Task: estimate the r2SCAN meta-GGA result for AuLi5O4 in I-4, #82.
Answer: total magnetic moment 0.00 μB per formula unit

Task: estimate the r2SCAN+rVV10 result for CuFeKrNiS4 in P2_1/m, #11.
Answer: total magnetic moment 0.00 μB per formula unit

Task: estimate the r2SCAN meta-GGA result for C4NbTi3 in I4/mmm, #139.
Answer: total magnetic moment 0.00 μB per formula unit

Q: What does r2SCAN meta-GGA give for HfPdS3 in C2/m, #12?
A: The total magnetic moment is 0.00 μB per formula unit.

Q: What does r2SCAN meta-GGA give for Co2NbP3 in P-6m2, #187?
A: The total magnetic moment is 0.00 μB per formula unit.

Task: estimate the r2SCAN meta-GGA result for F6IrSr in R-3, #148 (remark: the magnetic order is undecided).
Answer: total magnetic moment 1.00 μB per formula unit

Task: estimate the PBEsol+SOC result for CoFeSn4 in I422, #97 (remark: other calculations of this phase find no net moment).
Answer: total magnetic moment 2.04 μB per formula unit

Task: estimate the r2SCAN+rVV10 result for GeS3Y4 in R-3m, #166.
Answer: total magnetic moment 0.00 μB per formula unit

Task: estimate the r2SCAN meta-GGA result for LaPt2 in P6/mmm (remark: the magnetic order is undecided).
Answer: total magnetic moment 0.30 μB per formula unit

Task: estimate the r2SCAN meta-GGA result for Ir2HfSi in Pnma.
Answer: total magnetic moment 0.00 μB per formula unit

Task: estimate the r2SCAN meta-GGA result for Fe2O7Sr3 in Cmcm, #63 (remark: the magnetic order is undecided).
Answer: total magnetic moment 0.00 μB per formula unit

Task: estimate the r2SCAN meta-GGA result for Cl3Ti in C2/c, #15 (remark: other calculations of this phase find no net moment).
Answer: total magnetic moment 1.0 μB per formula unit

Q: What does r2SCAN meta-GGA give for Na2O2 in Immm, #71?
A: The total magnetic moment is 0.00 μB per formula unit.

Q: What does DFT-LDA give for Heusler AlFe2Ti?
A: The total magnetic moment is 0.88 μB per formula unit.

Task: estimate the r2SCAN meta-GGA result for Cu2O6Sm3 in I4/mmm, #139 (remark: 4f moments left out).
Answer: total magnetic moment 0.00 μB per formula unit

Task: estimate the r2SCAN+rVV10 result for Ni2SbTe3 in P2_1, #4.
Answer: total magnetic moment 0.00 μB per formula unit

Q: What does r2SCAN meta-GGA give for Cs3GaS3 in C2/m, #12?
A: The total magnetic moment is 0.00 μB per formula unit.

Q: What does r2SCAN meta-GGA give for Ta9C2N7 in R-3m?
A: The total magnetic moment is 0.00 μB per formula unit.

Task: estimate the r2SCAN meta-GGA result for LiMg2TcN4 in Pna21.
Answer: total magnetic moment 0.00 μB per formula unit

Task: estimate the r2SCAN meta-GGA result for Al5CuNb2 in P4/mmm, #123.
Answer: total magnetic moment 0.00 μB per formula unit

Task: estimate the r2SCAN+U+rVV10 result for CaCr8F48Mg3 in P-1, #2 (remark: the magnetic order is undecided).
Answer: total magnetic moment 8.00 μB per formula unit

Q: What does r2SCAN meta-GGA give for BaSc31S32 in P4/mmm?
A: The total magnetic moment is 0.00 μB per formula unit.

Q: What does DFT-LDA give for Co3Si in Fm-3m?
A: The total magnetic moment is 3.45 μB per formula unit.

Task: estimate the PBE0 result for BP in R3m.
Answer: total magnetic moment 0.00 μB per formula unit

Task: estimate the r2SCAN+rVV10 result for F2KO2P in Pnma, #62.
Answer: total magnetic moment 0.00 μB per formula unit

Q: What does r2SCAN meta-GGA give for Ag3Fe3CrO8 in C2/m (remark: another spin order may be lower)?
A: The total magnetic moment is 1.84 μB per formula unit.

Q: What does r2SCANh give for CdMg2Se3 in Cc, #9?
A: The total magnetic moment is 0.00 μB per formula unit.

Task: estimate the r2SCAN+rVV10 result for NbReSe2Te2 in P3m1, #156 (remark: doubtful: two programs disagree under rVV10; another spin order may be lower).
Answer: total magnetic moment 1.39 μB per formula unit

Task: estimate the r2SCAN+rVV10 result for Al4Ga4GeSb4SiTe2 in P222, #16.
Answer: total magnetic moment 0.00 μB per formula unit

Task: estimate the r2SCAN meta-GGA result for Au6CaGe2 in P4/mmm, #123.
Answer: total magnetic moment 0.00 μB per formula unit

Task: estimate the RPBE result for LaNaO6RuTa in F-43m, #216 (remark: another spin order may be lower).
Answer: total magnetic moment 0.99 μB per formula unit

Q: What does r2SCAN+rVV10 give for Sc2SnSe5 in C2/m?
A: The total magnetic moment is 0.00 μB per formula unit.